Computed values

r2SCAN with HSE06 band edges gives N substituting for P (N_P) in Zn7P10 in Fdd2 (16b (0.04 0.44 0.86), allowed μi giving the lowest defect E_form) a formation energy in the +2 charge state with the Fermi level at the valence band maximum of 1.61 eV, a formation energy in the 0 charge state with the Fermi level at the valence band maximum of 1.49 eV, a formation energy in the -1 charge state with the Fermi level at the valence band maximum of 3.80 eV and a formation energy in the -2 charge state with the Fermi level at the valence band maximum of 5.53 eV. r2SCAN with HSE06 band edges predicts that H at an interstitial site (H_i) in ordered Ge0.75Si0.25O2 in P3221 (under the most favorable growth conditions for the defect) has a formation energy in the +1 charge state with the Fermi level at the valence band maximum of -2.47 eV and a formation energy in the -1 charge state with the Fermi level at the valence band maximum of 7.02 eV. r2SCAN with HSE06 band edges gives Se substituting for As (Se_As) in MgAs2 in I4122 (under the most favorable growth conditions for the defect) a formation energy in the +1 charge state with the Fermi level at the valence band maximum of 0.72 eV, a formation energy in the 0 charge state with the Fermi level at the valence band maximum of 1.96 eV, a formation energy in the -1 charge state with the Fermi level at the valence band maximum of 3.36 eV, a formation energy in the -2 charge state with the Fermi level at the valence band maximum of 5.29 eV and a formation energy in the -3 charge state with the Fermi level at the valence band maximum of 6.83 eV. r2SCAN with HSE06 band edges gives Al on Ga's site in RuGa2 in Fddd (in the growth that favours it most) a formation energy in the 0 charge state with the Fermi level at the valence band maximum of 0.00 eV. r2SCAN with HSE06 band edges predicts that Mg substituting for In (Mg_In) in α-CuInSe2 (under the most favorable growth conditions for the defect) has a formation energy in the 0 charge state with the Fermi level at the valence band maximum of 0.67 eV and a formation energy in the -1 charge state with the Fermi level at the valence band maximum of 0.70 eV. r2SCAN+rVV10 with HSE06 band edges gives vanadium substituting for Mg in Mg2In2Se5 in P-3m1 (under the most favorable growth conditions for the defect) a formation energy in the +3 charge state with the Fermi level at the valence band maximum of -0.86 eV, a formation energy in the +2 charge state with the Fermi level at the valence band maximum of -1.02 eV, a formation energy in the +1 charge state with the Fermi level at the valence band maximum of -0.80 eV and a formation energy in the 0 charge state with the Fermi level at the valence band maximum of 0.22 eV. r2SCAN+rVV10 with HSE06 band edges gives H at an interstitial site (H_i) in CsSbPo2 in P21/c (under the most favorable growth conditions for the defect) a formation energy in the +1 charge state with the Fermi level at the valence band maximum of 0.99 eV and a formation energy in the -1 charge state with the Fermi level at the valence band maximum of 1.92 eV. r2SCAN with HSE06 band edges gives K on Ba's site in BaZnAsF in P4/nmm (in the growth that favours it most) a formation energy in the 0 charge state with the Fermi level at the valence band maximum of 0.50 eV and a formation energy in the -1 charge state with the Fermi level at the valence band maximum of 0.54 eV. r2SCAN+rVV10 with HSE06 band edges gives O on Sb's site in AgIn2SbTe2 in Cmc21 (in the growth that favours it most) (remark: further charges may be stable) a formation energy in the +1 charge state with the Fermi level at the valence band maximum of 1.53 eV, a formation energy in the 0 charge state with the Fermi level at the valence band maximum of 1.81 eV, a formation energy in the -1 charge state with the Fermi level at the valence band maximum of 1.89 eV, a formation energy in the -2 charge state with the Fermi level at the valence band maximum of 2.82 eV and a formation energy in the -3 charge state with the Fermi level at the valence band maximum of 3.21 eV. r2SCAN with HSE06 band edges predicts that Cl substituting for O (Cl_O) in 3R-YCuO2 (under the most favorable growth conditions for the defect) (remark: further charges may be stable) has a formation energy in the +1 charge state with the Fermi level at the valence band maximum of 0.46 eV, a formation energy in the 0 charge state with the Fermi level at the valence band maximum of 3.13 eV and a formation energy in the -1 charge state with the Fermi level at the valence band maximum of 5.96 eV. r2SCAN with HSE06 band edges gives Pm substituting for Na (Pm_Na) in KNa2BO3 in Pmmn (under the most favorable growth conditions for the defect) (remark: further charges may be stable) a formation energy in the +2 charge state with the Fermi level at the valence band maximum of -3.88 eV, a formation energy in the +1 charge state with the Fermi level at the valence band maximum of -0.40 eV and a formation energy in the 0 charge state with the Fermi level at the valence band maximum of 3.99 eV. r2SCAN with HSE06 band edges predicts that Li substituting for Ca (Li_Ca) in titanite-type CaAlTaO5 (under the most favorable growth conditions for the defect) has a formation energy in the +2 charge state with the Fermi level at the valence band maximum of 1.37 eV, a formation energy in the 0 charge state with the Fermi level at the valence band maximum of 2.46 eV and a formation energy in the -1 charge state with the Fermi level at the valence band maximum of 3.73 eV.